Simulation summary

* BiIn2GaS6 (P21/m), In on Bi's site: r²SCAN+rVV10 with HSE06 band edges (remark: further charges may be stable) E(−/0) - E_VBM 1.98 eV, E_CBM - E(−/0) 0.74 eV, E(2−/−) - E_VBM 2.25 eV, E_CBM - E(2−/−) 0.47 eV